Simulation summary

We ran r2SCAN+rVV10 on Si$_{0.88}$Zr$_{0.12}$O$_{0.88}$N$_{0.75}$ glass (remark: a learned potential made the glass; this method failed its lab check; its conductivities tend to be low) and found that its Allen-Feldman thermal conductivity at 100 K is 0.435 W m-1 K-1, its Allen-Feldman thermal conductivity at 150 K is 0.657 W m-1 K-1, its Allen-Feldman thermal conductivity at 200 K is 0.822 W m-1 K-1, its Allen-Feldman thermal conductivity at 250 K is 0.947 W m-1 K-1, its Allen-Feldman thermal conductivity at 400 K is 1.17 W m-1 K-1 and its Allen-Feldman thermal conductivity at 500 K is 1.25 W m-1 K-1.